r²SCAN+U predicts that rubidium chromium chloride (Rb3Cr2Cl9) (space group No. 160) has a unit-cell volume (hexagonal axes) of 1136 Å³, a number of formula units Z of 3 and a volume per atom of 27.04 Å³.
GGA-PBEsol predicts that As3Ca6P (space group No. 8) has a unit-cell volume of 535.8 Å³, a number of atoms in the cell of 20 and a volume per atom of 26.79 Å³.
PBE+D3(BJ) predicts that TiSSe (space group P-3m1) has a unit-cell volume (Z = 2) of 118.5 Å³.
r²SCAN+rVV10 predicts that yttrium palladium iodide (Y6PdI10) (space group No. 2) has a unit-cell volume (17 atoms) of 625.3 Å³ and a volume per atom of 36.78 Å³.
r²SCAN+rVV10 gives BrCd2PSe2Zn2 (space group No. 1) a unit-cell volume (Z = 1) of 203.7 Å³.
GGA-PBE gives Mg3Hg3Zn2S8 (space group C2/m) a unit-cell volume (32 atoms) of 687.3 Å³.
GGA-PBEsol gives intermetallic BaPb3 (space group No. 221) a unit-cell volume (Z = 1) of 126.7 Å³.
r²SCAN+U gives Li2TlCrF6 (space group C2/c) a unit-cell volume of 520.4 Å³ and a number of atoms in the cell of 40.
GGA-PBEsol gives intermetallic AuCu5AgIn2 (space group No. 8) a unit-cell volume of 263.4 Å³ and a number of formula units Z of 2.
PET-MAD-S 1.6 (machine-learned potential) predicts that Cl2FPY2 (space group No. 47) has a unit-cell volume (Z = 1) of 152.1 Å³.
vdW-DF gives intermetallic BaMg2AgIn (space group No. 107) a unit-cell volume (10 atoms) of 300.7 Å³.
r²SCAN+rVV10 gives C4H8N2O2 (space group Pbca) a unit-cell volume (Z = 4) of 520.3 Å³.
r²SCAN predicts that scandium indium aluminum antimonide (Sc2InAl3Sb6) (space group No. 6) has a unit-cell volume of 310.8 Å³ and a number of atoms in the cell of 12.
r²SCAN+U gives cesium nickel indium oxide (Cs2NiInO4) (space group No. 36) a unit-cell volume of 663.4 Å³ and a number of formula units Z of 4.
r²SCAN gives AlHNaP (space group No. 186) a unit-cell volume of 138.6 Å³ and a number of formula units Z of 2.
r²SCAN gives PdNi2Sn4 (space group C2/m) a unit-cell volume (Z = 2) of 262.2 Å³.
r²SCAN+rVV10 predicts that chromium hafnium selenide (CrHfSe4) (space group No. 12) has a unit-cell volume (Z = 2) of 278.5 Å³.
r²SCAN gives intermetallic La3RhGa3 (space group No. 12) a unit-cell volume (Z = 4) of 702.8 Å³.
HSE predicts that In2SiS (space group P-4m2) has a unit-cell volume (Z = 1) of 108.8 Å³.
SG4 predicts that cesium sodium rhodium fluoride (Cs2NaRhF6) (space group No. 225) has a unit-cell volume of 669.6 Å³ and a number of atoms in the cell of 40.
HSE predicts that LiGa7N7H (space group P3m1) has a unit-cell volume (16 atoms) of 181.8 Å³.
r²SCAN+U predicts that yttrium titanium oxide (Y3TiO6) (space group No. 1) has a unit-cell volume (Z = 1) of 135.0 Å³.
r²SCAN+rVV10 gives Ba31Se32 (space group Amm2) a unit-cell volume (126 atoms) of 4602 Å³.
r²SCAN predicts that Gd2O2Se3V2 (space group No. 166) has a unit-cell volume (hexagonal axes, 27 atoms) of 496.5 Å³.